First-principles data

* GaRh3 in I4/mmm: HISS volume of the unit cell (Z = 2) 107.7 Å³, volume per atom 13.46 Å³
* As$_2$Na$_8$Te in Immm, orthorhombic: r²SCAN+rVV10 volume of the unit cell 536.4 Å³, number of formula units Z 2
* BaGe$_2$Ni$_2$ in I4/mmm, tetragonal: r2SCAN meta-GGA volume of the unit cell (10 atoms) 203.0 Å³
* Cr2CoPb in Fm-3m: optB86b-vdW volume of the unit cell (16 atoms) 243.0 Å³, volume per atom 15.19 Å³
* As$_4$Ga$_2$SiZn in I$\bar{4}$2m, tetragonal: DFT-LDA volume of the unit cell 344.5 Å³, number of formula units Z 2, volume per atom 21.53 Å³
* LiMnO$_2$ in P$\bar{4}$2$_1$m, tetragonal: r²SCAN+U volume of the unit cell 74.56 Å³, number of formula units Z 2
* CdLuNO in Pmma, orthorhombic: SevenNet-l3i5 (machine-learned potential) volume of the unit cell (Z = 2) 125.2 Å³
* FeSe$_2$Ta in P2$_1$/c, monoclinic: r²SCAN+rVV10 volume of the unit cell (16 atoms) 321.1 Å³
* Be$_2$C in Fm$\bar{3}$m, cubic: DFT (PBE) volume of the unit cell 81.36 Å³, number of atoms in the cell 12
* CaGe$_2$Pd$_2$ in I4/mmm, tetragonal: DFT (PBEsol) volume of the unit cell (10 atoms) 184.1 Å³
* AlBe$_4$Co in F$\bar{4}$3m, cubic: r2SCAN meta-GGA volume of the unit cell 209.3 Å³, number of atoms in the cell 24, volume per atom 8.720 Å³
* C$_{12}$H$_{24}$Br$_8$Fe$_2$N$_{24}$Zn in P$\bar{3}$, trigonal: r²SCAN+rVV10 volume of the unit cell 943.6 Å³, number of atoms in the cell 71
* La2Pd6In in P-3m1: SevenNet-0 (machine-learned potential) volume of the unit cell (9 atoms) 185.7 Å³
* Ge$_2$Pb$_2$SeTe$_3$ in Pmmm, orthorhombic: MACE-MPA-0 (machine-learned potential) volume of the unit cell (8 atoms) 242.8 Å³
* Sc3RhGa3Si2 in P-62m: r2SCAN meta-GGA volume of the unit cell (9 atoms) 150.8 Å³
* MoWCr4 in Pmma: DFT (PBEsol) volume of the unit cell 152.4 Å³, number of formula units Z 2, volume per atom 12.70 Å³
* antiperovskite CCo$_3$Zn: r2SCAN meta-GGA volume of the unit cell 51.65 Å³, number of formula units Z 1
* O$_8$Si$_3$Sn in C2/m, monoclinic: rigid-ion Morse (force field) volume of the unit cell 220.1 Å³, number of formula units Z 2
* CaLa2Ag2Al7 in R-3m: r2SCAN meta-GGA volume of the unit cell (hexagonal axes, Z = 3) 752.4 Å³
* Nb3Te2Se4 in P1: HSE06+D3(BJ) volume of the unit cell 194.9 Å³, number of atoms in the cell 9
* AgCaISe in R$\bar{3}$m, rhombohedral: r²SCAN+D3(BJ) volume of the unit cell (hexagonal axes) 694.6 Å³, number of atoms in the cell 24
* PbSn$_2$Te$_3$ in P6$_3$22, hexagonal: PET-OMat-S (machine-learned potential) volume of the unit cell (Z = 2) 412.6 Å³, volume per atom 34.38 Å³
* GeIn$_2$O$_8$Zn$_3$ in Cm, monoclinic: DFT (PBEsol) volume of the unit cell (28 atoms) 330.4 Å³
* Co4Cu5Ni in P2/m: DFT (PBEsol) volume of the unit cell (10 atoms) 109.0 Å³